Calculated properties

formula  symmetry  theory  unit cell volume [Å³]  number of formula units Z  volume per atom [Å³]
SrYPd2In4 intermetallic  Amm2, orthorhombic  DFT-r2SCAN  370.9  2  23.18